Co7Rh [Fm-3m] | DFT-r2SCAN | N(EF): 0.72 per eV per atom